First-principles data

r2SCAN+rVV10 gives amorphous In59Hf30Sn11 oxide (remark: a learned potential made the glass; this method failed its lab check; its conductivities tend to be low) a Allen-Feldman thermal conductivity (600 K) of 0.912 W/(m K).
r2SCAN+rVV10 gives Ge$_{28.8}$Al$_{5.5}$O$_{65.8}$ glass (remark: a learned potential made the glass; this method failed its lab check; its conductivities tend to be low) a Allen-Feldman thermal conductivity (600 K) of 0.704 W/(m K).
r2SCAN+rVV10 predicts that non-crystalline Al–Ca–O–N (37 at.% Al, 9.3 at.% Ca, 31.7 at.% O and 22 at.% N) (remark: a learned potential made the glass; this method failed its lab check; its conductivities tend to be low) has a Allen-Feldman thermal conductivity (100 K) of 0.523 W/(m K), a Allen-Feldman thermal conductivity (150 K) of 0.810 W/(m K), a Allen-Feldman thermal conductivity (200 K) of 1.02 W/(m K), a Allen-Feldman thermal conductivity (250 K) of 1.17 W/(m K), a Allen-Feldman thermal conductivity (400 K) of 1.42 W/(m K) and a Allen-Feldman thermal conductivity (500 K) of 1.50 W/(m K).
r2SCAN+rVV10 predicts that amorphous Hf48Y26Al20Zr6 oxide (remark: a learned potential made the glass; this method failed its lab check; its conductivities tend to be low) has a Allen-Feldman thermal conductivity (100 K) of 0.411 W/(m K), a Allen-Feldman thermal conductivity (150 K) of 0.581 W/(m K), a Allen-Feldman thermal conductivity (200 K) of 0.709 W/(m K), a Allen-Feldman thermal conductivity (250 K) of 0.802 W/(m K), a Allen-Feldman thermal conductivity (400 K) of 0.952 W/(m K) and a Allen-Feldman thermal conductivity (500 K) of 0.999 W/(m K).
r2SCAN+rVV10 gives Ta$_{24}$Y$_{4.2}$Zr$_{1.8}$O$_{70}$ glass (remark: a learned potential made the glass; this method failed its lab check; its conductivities tend to be low) a Allen-Feldman thermal conductivity (100 K) of 0.352 W/(m K), a Allen-Feldman thermal conductivity (150 K) of 0.472 W/(m K), a Allen-Feldman thermal conductivity (200 K) of 0.560 W/(m K), a Allen-Feldman thermal conductivity (250 K) of 0.625 W/(m K), a Allen-Feldman thermal conductivity (400 K) of 0.736 W/(m K) and a Allen-Feldman thermal conductivity (500 K) of 0.774 W/(m K).
r2SCAN+rVV10 gives Sn$_{20.3}$In$_{7.1}$Si$_5$Zn$_{3.2}$O$_{64.4}$ glass (remark: a learned potential made the glass; this method failed its lab check; its conductivities tend to be low) a Allen-Feldman thermal conductivity (600 K) of 0.821 W/(m K).
r2SCAN+rVV10 predicts that amorphous Ge28Se37S35 (remark: a learned potential made the glass; this method failed its lab check; its conductivities tend to be low) has a Allen-Feldman thermal conductivity (100 K) of 0.127 W/(m K), a Allen-Feldman thermal conductivity (150 K) of 0.138 W/(m K), a Allen-Feldman thermal conductivity (200 K) of 0.144 W/(m K), a Allen-Feldman thermal conductivity (250 K) of 0.147 W/(m K), a Allen-Feldman thermal conductivity (400 K) of 0.151 W/(m K) and a Allen-Feldman thermal conductivity (500 K) of 0.152 W/(m K).
r2SCAN+rVV10 gives Ta$_{22.2}$Ti$_{4.1}$Hf$_{3.3}$O$_{70.4}$ glass (remark: a learned potential made the glass; this method failed its lab check; its conductivities tend to be low) a Allen-Feldman thermal conductivity (100 K) of 0.370 W/(m K), a Allen-Feldman thermal conductivity (150 K) of 0.503 W/(m K), a Allen-Feldman thermal conductivity (200 K) of 0.602 W/(m K), a Allen-Feldman thermal conductivity (250 K) of 0.676 W/(m K), a Allen-Feldman thermal conductivity (400 K) of 0.802 W/(m K) and a Allen-Feldman thermal conductivity (500 K) of 0.844 W/(m K).
r2SCAN+rVV10 predicts that Sn$_{18.9}$Ga$_{14.4}$Zn$_{3.7}$O$_{63}$ glass (remark: a learned potential made the glass; this method failed its lab check; its conductivities tend to be low) has a Allen-Feldman thermal conductivity (600 K) of 0.944 W/(m K).
r2SCAN+rVV10 predicts that germanium-phosphorus-selenium-sulfur glass (21 at.% Ge, 6 at.% P, 65 at.% Se and 8 at.% S) (remark: a learned potential made the glass; this method failed its lab check; its conductivities tend to be low) has a Allen-Feldman thermal conductivity (100 K) of 0.120 W/(m K), a Allen-Feldman thermal conductivity (150 K) of 0.128 W/(m K), a Allen-Feldman thermal conductivity (200 K) of 0.131 W/(m K), a Allen-Feldman thermal conductivity (250 K) of 0.133 W/(m K), a Allen-Feldman thermal conductivity (400 K) of 0.135 W/(m K) and a Allen-Feldman thermal conductivity (500 K) of 0.135 W/(m K).
r2SCAN+rVV10 predicts that (Hf$_{0.59}$Si$_{0.3}$Zr$_{0.11}$)O$_2$ glass (remark: a learned potential made the glass; this method failed its lab check; its conductivities tend to be low) has a Allen-Feldman thermal conductivity (100 K) of 0.351 W/(m K), a Allen-Feldman thermal conductivity (150 K) of 0.481 W/(m K), a Allen-Feldman thermal conductivity (200 K) of 0.579 W/(m K), a Allen-Feldman thermal conductivity (250 K) of 0.651 W/(m K), a Allen-Feldman thermal conductivity (400 K) of 0.773 W/(m K) and a Allen-Feldman thermal conductivity (500 K) of 0.813 W/(m K).